Calculated properties

We ran r2SCAN on Ca3LaMg2 intermetallic [Pmc2_1, no. 26] and found that its shortest Ca–Mg bond length is 3.42 Å and its shortest La–Mg bond length is 3.49 Å.
When Zn2VN3 (zinc vanadium nitride) [Cmc2_1, no. 36] is calculated with r2SCAN, the powder d_eff is 30.0 pm/V, the maximum SHG coefficient d for parallel pump and harmonic polarizations is 62.8 pm/V and the Miller δ is 0.085 pm/V.
When ThAgLiRb2O4 [Cm, no. 8] is calculated with PBEsol, the V/N is 17.3 A^3/atom.
We ran r2SCAN on skutterudite cobalt triphosphide and found that its effective isotropic shear modulus μ is 131 GPa, its Young's modulus (isotropic average) is 308 GPa, its ν_iso is 0.175, its elastic stiffness c11 is 344 GPa, its elastic stiffness c12 is 64.7 GPa and its elastic stiffness c13 is 64.7 GPa.
We ran r2SCAN on Ba3WO6 [C2/m] and found that its stiffness coefficient c44 is 38.9 GPa, its stiffness coefficient c55 is 45.1 GPa, its stiffness coefficient c66 is 9.5 GPa, its stiffness coefficient c15 is 8.3 GPa, its stiffness coefficient c25 is -11.4 GPa and its stiffness coefficient c35 is -20.2 GPa.
When MgZrTe3 (magnesium zirconium telluride) [R-3, no. 148] is calculated with r2SCAN+rVV10, the E_f is -0.97 eV/atom.
When Cs3Pu2Cl8 (cesium plutonium chloride) [P-1, no. 2] is calculated with HSE06, the calculated minimum direct band gap is 0.57 eV.
We ran r2SCAN on Rb4Hg2O (rubidium mercury oxide) [C2/m, no. 12] and found that its spectral reflectance R(λ) at 450 nm is 18 %, its spectral reflectance R(λ) at 550 nm is 21 %, its spectral reflectance R(λ) at 633 nm is 26 % and its spectral reflectance R(λ) at 650 nm is 27 %.
We ran r2SCAN on ScOsB2 [Pnma] and found that its ⟨ε2^inter⟩ (800–2500 nm) is 25.
We ran r2SCAN+U on TiV2O6 (titanium vanadium oxide) [Cm, no. 8] and found that its average atomic basin volume of titanium from Bader analysis is 7.3 Å³, its average atomic basin volume of vanadium from Bader analysis is 7.0 Å³ and its average atomic basin volume of oxygen from Bader analysis is 12.8 Å³.
When Ga-site Si in Ga3AlP4 (gallium aluminum phosphide) [I-42m, no. 121] (site 2a at 0 0 0, in the growth that favours it most) is calculated with r2SCAN with HSE06 band edges, the formation energy ΔEf with the Fermi level at the center of the bandgap is 0.14 eV.
When a film of I4_1md TaP (001) on Fm-3m TbN (100) is calculated with r2SCAN+rVV10, the minimum atom–atom distance between film and substrate is 2.08 Å.